{"compound": "ordered WS1.5Te0.5", "space_group": "Cm", "system": "2D sheet, layer count 1", "method": "r²SCAN+D3(BJ)", "cleavage energy [J/m²]": 0.46}